{"formula": "Sc5InN6", "sg": "P2/m", "xc": "PET-OMAD-S (machine-learned potential)", "unit cell volume (Z = 1) [Å³]": 136.5, "volume per atom [Å³]": 11.38}
{"formula": "copper(I) selenide", "sg": "Pn-3m", "xc": "DFT-PBEsol", "cell volume (Z = 2) [Å³]": 137.5}
{"formula": "antimony tribromide", "sg": "C2/m", "xc": "PET-MAD-S 1.6+D3(BJ) (machine-learned potential)", "unit cell volume (Z = 4) [Å³]": 534.2}
{"formula": "Cs6Pb5InBr18", "sg": "P-1", "xc": "r2SCAN+rVV10", "unit-cell volume (Z = 2) [Å³]": 2332}
{"formula": "CaZrP2", "sg": "R-3m", "xc": "DFT-PBE", "cell volume V (hexagonal axes, 12 atoms) [Å³]": 254.6}
{"formula": "WRu2Ga", "sg": "Fm-3m", "xc": "PET-OMAD-S (machine-learned potential)", "unit cell volume [Å³]": 224.1, "number of formula units Z": 4}
{"formula": "Rb5LaMo4O16", "sg": "P2/m", "xc": "DFT-r2SCAN", "cell volume [Å³]": 475.8, "number of formula units Z": 1}
{"formula": "tetragonal strontium carbide", "xc": "HSEsol", "unit cell volume (6 atoms) [Å³]": 110.9}
{"formula": "KH3ClF3", "sg": "R3", "xc": "r2SCAN+rVV10", "conventional cell volume (hexagonal axes, Z = 3) [Å³]": 373.9}
{"formula": "bcc silver", "xc": "DFT-PBE", "remark": "doubtful", "cell volume V [Å³]": 36.01, "number of atoms in the cell": 2}
{"formula": "CaMg2NSb", "sg": "P4/mmm", "xc": "N12-SX", "cell volume V [Å³]": 91.25, "number of atoms in the cell": 5}
{"formula": "Hf3Ru2Ir", "sg": "P4/mmm", "xc": "SevenNet-0 (machine-learned potential)", "unit cell volume (Z = 1) [Å³]": 104.0, "volume per atom [Å³]": 17.33}
{"formula": "AuCu3-type YSn3", "sg": "Pm-3m", "xc": "PET-OMAD-S (machine-learned potential)", "unit cell volume [Å³]": 100.3, "number of formula units Z": 1, "volume per atom [Å³]": 25.07}
{"formula": "Mg3CdZn2S6", "sg": "Pm", "xc": "vdW-DF-cx", "volume of the conventional unit cell [Å³]": 269.8, "number of formula units Z": 1}
{"formula": "A15 V3Pd", "xc": "SCAN", "cell volume V [Å³]": 107.5, "number of formula units Z": 2}
{"formula": "CsTl2TaO4", "sg": "Cm", "xc": "N12", "conventional cell volume (Z = 2) [Å³]": 382.2}
{"formula": "YCuOSe", "sg": "P4/nmm", "xc": "DFT-r2SCAN", "cell volume (Z = 2) [Å³]": 131.0}
{"formula": "graphite (C)", "sg": "P63/mmc", "xc": "GFN1-xTB (tight binding)", "unit-cell volume (4 atoms) [Å³]": 34.02}
{"formula": "wurtzite cadmium telluride", "xc": "DFT (LDA)", "cell volume [Å³]": 133.9, "number of atoms in the cell": 4}
{"formula": "V2GaCl6", "sg": "C2/m", "xc": "rev-vdW-DF2", "conventional cell volume [Å³]": 413.2, "number of formula units Z": 2, "volume per atom [Å³]": 22.95}
{"formula": "Au4Ni", "sg": "I4/mmm", "xc": "DFT-PBEsol", "unit cell volume [Å³]": 156.4, "number of atoms in the cell": 10}
{"formula": "Tl2TiO3", "sg": "Pnma", "xc": "r2SCAN+rVV10", "cell volume [Å³]": 446.9, "number of formula units Z": 4}
{"formula": "Y2Mn2C3", "sg": "C2/m", "xc": "DFT-r2SCAN", "unit cell volume (14 atoms) [Å³]": 187.3}
{"formula": "NaLiPbGeBr6", "sg": "R3", "xc": "DFT-PBEsol", "volume of the unit cell (hexagonal axes) [Å³]": 874.7, "number of atoms in the cell": 30, "volume per atom [Å³]": 29.16}